Crystal, Symmetry, Method, Volume per atom [Å^3/atom]
RaPtBr6, R-3m, PET-MAD-S 1.6 (machine-learned potential), 32